Calculated properties

Crystal  Symmetry  Case  Method  Remark  Specific surface energy [J m⁻²]
NaLaMgWO6  C2/m  (101) surface  DFT (r2SCAN)  -  1.1
MnCo2  I4/mmm  (102) surface  DFT (r2SCAN)  -  2.5
Sc₂Ge₂O₇(101̄) surface  C2/c  -  DFT (r2SCAN)  -  1.1
Ga₂BaO₃S(100) surface  Imm2  -  DFT (r2SCAN)  -  0.9
Mg₂SrAs₂(101̄1) surface  P3̄m1  13.5 Å thick film  DFT (r2SCAN)  -  0.6
Co20Al3B6  Fm-3m  (111) surface  DFT (r2SCAN)  -  2.3
Hg₄SiS₆(100) surface  Cc  -  DFT (r2SCAN)  perhaps lowered by a distortion  0.3
W₃Y₂O₁₂(100) surface  P2₁3  -  DFT (r2SCAN)  -  0.7
Cu₆GdLa₁₇O₃₆(100) surface  C2/m  -  r²SCAN+U  -  1.0
vacancy-ordered double perovskite PtCs₂Cl₆(111) surface  -  Cs-terminated, with 3 Cl beneath  r²SCAN+rVV10  -  0.2
Sn₅Ba(112̄0) surface  P6/mmm  Sn5Ba-terminated, with Sn5Ba beneath  DFT (r2SCAN)  -  0.4
Rh₃Y₂Ge(011̄2) surface  R3̄m  terminated by half a layer of RhGe, with Y beneath  DFT (r2SCAN)  -  1.6
Bi₁₂Ir₄Ba(110) surface  Im3̄  -  DFT (r2SCAN)  -  0.7
ThBaN₂(101̄1) surface  P6₃/mmc  -  DFT (r2SCAN)  -  0.9
AuCoO₂(0001) surface  P6₃/mmc  non-spin-polarized  r²SCAN+rVV10  -  2.5
IrTa₂Si(110) surface  P4₂/n  -  DFT (r2SCAN)  -  2.3
Bi₃AsSe₃(001) surface  P2₁/m  Se-terminated, with BiAs beneath  r²SCAN+rVV10  -  0.3
In₂Pd₄Ca(100) surface  P4₂/mnm  11.7 Å thick film  r²SCAN+rVV10  -  1.3
Au₂Sr₃(101̄1) surface  R3̄  Au-terminated, with Sr beneath  DFT (r2SCAN)  -  0.5
orthorhombic MnCaO₃(100) surface  -  terminated by 2 O, with Ca beneath  r²SCAN+U  -  1.4
Co₂Gd₃Ge₄(001) surface  C2/m  -  DFT (r2SCAN)  -  1.1
NbWMn4  P63mc  (0001) surface  DFT (r2SCAN)  -  2.7
Mo₃KCsO₁₀(010) surface  P1̄  K-terminated, with O beneath  DFT (r2SCAN)  -  0.3
CoEuO₃(001) surface  Pnma  10.5 Å thick film  DFT (r2SCAN)  doubtful: the cells may be in different spin or electronic states, so their differences needn't come from the stated change  1.3
Al₂BeC₂(112) surface  I4̄2d  -  DFT (r2SCAN)  may be polar  2.4
HoPdGa2  Cmcm  (021) surface  DFT (r2SCAN)  -  1.4
K2BaSb2O7  I4/mmm  (001) surface  DFT (r2SCAN)  -  0.2
SnCuZr(112̄4) surface  P6₃/mmc  -  DFT (r2SCAN)  -  1.4
TiVO4  Cm  (010) surface, ending in TiVO4 over TiVO4  r²SCAN+U  -  0.8
MgCd2Se3  Imm2  (010) surface, 12.8 Å film  DFT (r2SCAN)  -  0.4
Pd₃CoS(101̄0) surface  R3̄c  -  DFT (PBEsol)  -  1.3
PaC₂(110) surface  I4/mmm  PaC₂-terminated, with PaC₂ beneath  DFT (r2SCAN)  -  1.2